Simulation summary

SrSn₅ in P6/mmm, hexagonal was studied in PET-OMAD-S (machine-learned potential), where its Voigt–Reuss–Hill shear modulus equals 15.37 GPa, its Young's modulus (Voigt–Reuss–Hill average) equals 41.07 GPa, its stiffness matrix element C11 equals 72.02 GPa, its stiffness matrix element C12 equals 51.77 GPa, its stiffness matrix element C13 equals 15.25 GPa and its stiffness matrix element C33 equals 72.97 GPa.
Tl₂NpO₂Cl₄ in C2/m, monoclinic was studied in r2SCAN+U, where its magnitude of the spin contribution to the neptunium magnetic moment in the presence of SOC equals 0.74 μ_B and its net spin moment μS from a spin-orbit calculation equals 0.92 μB per formula unit.
LaCrTaO₆ in P-31c, trigonal was studied in r2SCAN+U, where its site-projected magnetic moment of Cr equals 1.70 μ_B.
Hg₅Te₄Se in R3m, rhombohedral was studied in HSE06+D3, where its mass density equals 8.16 g/cc and its energy relative to competing phases equals 10 meV per atom.
Ni₃ZnAlGe₅ in Immm, orthorhombic was studied in r2SCAN, where its enthalpy of formation equals -0.1 eV/atom.
Na₂InGaTe₄ in I-4, tetragonal was studied in HSE06, where its calculated VBM–CBM gap equals 2.2 eV.
C₁₆H₁₃N₃ in P-1, triclinic was studied in r2SCAN+rVV10 shifted to the HSE06 gap, where its RI (long-wavelength limit) equals 2.00, its high-frequency relative permittivity equals 4.00, its refractive index n (λ = 589 nm) equals 2.27, its birefringence in the long-wavelength limit equals 0.838, its birefringence at 589 nm equals 1.342 and its direct absorption onset at α = 1 μm⁻¹ equals 2.71 eV.
Cs₂KTlF₆ in Fm-3m, cubic was studied in r2SCAN, where its me* (DOS) equals 0.84 m₀, its effective density of states for electrons at T = 300 K equals 1.9e+19 cm⁻³, its energy difference between the first and second conduction bands equals 3.71 eV, its effective mass (holes) equals 3.7 m₀, its hole DOS mass mdh equals 20 m₀ and its effective density of states in the valence band at 300 K equals 2.2e+21 cm⁻³.